{"compound": "AlGa2P3", "space_group": "I-4m2, No. 119", "method": "r2SCAN+D3(BJ)", "volume per atom [Å³/atom]": 20.1}